Simulation summary

| formula | space group | method | result |
|---|---|---|---|
| Ca1 Mg1 P2 Pt2 | Pmc2<sub>1</sub> | r²SCAN | real part of the relative permittivity at 633 nm 13; imaginary relative permittivity (2nk) at 633 nm 20 |
| Hf4 In2 Zn1 | Cmmm | r²SCAN | number of 5p electrons per indium atom in filled states 2.1; mean energy of the filled indium 5p states measured from the Fermi level -3.09 eV |